When MgNiO2 (R-3m, #166) (temperature: 300, grain: 20, mass of: Mg, mass: 58.7) is calculated with Boltzmann equation in r²SCAN+U, with Mg's mass set to 58.7 (remark: without scattering by spins), the mean lattice thermal conductivity at 300 K by the Boltzmann equation in r2SCAN+U, with one element's mass changed is 25.60 W/(m K), the lattice thermal conductivity in its best direction at 300 K by the Boltzmann equation in r2SCAN+U, with one element's mass changed is 26.50 W/(m K), the lattice thermal conductivity in its worst direction at 300 K by the Boltzmann equation in r2SCAN+U, with one element's mass changed is 25.16 W/(m K), the ratio of the best direction's lattice thermal conductivity to the worst's at 300 K by the Boltzmann equation in r2SCAN+U, with one element's mass changed is 1.05, the mean lattice thermal conductivity with one isotope of each element at 300 K by the Boltzmann equation in r2SCAN+U, with one element's mass changed is 26.70 W/(m K) and the lattice thermal conductivity along a at 300 K by the Boltzmann equation in r2SCAN+U, with one element's mass changed is 25.16 W/(m K). When Sr2VBr6 (C2/m, #12) (temperature: 300, mass of: Br, mass: 35.5) is calculated with Boltzmann equation in r²SCAN+U+rVV10, with Br's mass set to 35.5 (remark: without scattering by spins), the mean lattice thermal conductivity at 300 K by the Boltzmann equation in r2SCAN+U, with one element's mass changed is 2.35 W/(m K), the lattice thermal conductivity in its best direction at 300 K by the Boltzmann equation in r2SCAN+U, with one element's mass changed is 3.33 W/(m K), the lattice thermal conductivity in its worst direction at 300 K by the Boltzmann equation in r2SCAN+U, with one element's mass changed is 1.29 W/(m K), the mean lattice thermal conductivity with one isotope of each element at 300 K by the Boltzmann equation in r2SCAN+U, with one element's mass changed is 2.35 W/(m K), the lattice thermal conductivity along a at 300 K by the Boltzmann equation in r2SCAN+U, with one element's mass changed is 1.94 W/(m K) and the lattice thermal conductivity along b at 300 K by the Boltzmann equation in r2SCAN+U, with one element's mass changed is 3.33 W/(m K).